Within HSE06, tetragonal Mg4 O5 V1 (I4/mmm) (temperature: 300) is found to have a four-phonon scattering rate normalized to the total rate for heat-carrying phonons at room temperature (BTE at the HSE06 level) of 7.9 %, a phonon mean-free-path at a normalised accumulated thermal conductivity of 0.5 at room temperature (Peierls–Boltzmann equation, HSE06) of 33.6 nm and a relative increase in HSE06 κph at room temperature with all elements monoisotopic of 5.2 %. orthorhombic Cr1 Cs1 F3 O3 V1 (Pnma) (temperature: 300) was studied in HSE06, where its four-phonon scattering rate normalized to the total rate for heat-carrying phonons at room temperature (BTE at the HSE06 level) equals 10.8 % and its phonon mean-free-path at a normalised accumulated thermal conductivity of 0.5 at room temperature (Peierls–Boltzmann equation, HSE06) equals 2.8 nm.